Computed values

the CaPdMnGe<sub>2</sub>(100) surface (I-4m2, tetragonal) (t<sub>film</sub> = 8.3 Å) was studied in PBEsol, where its magnetization M equals 0.6 μB per atom.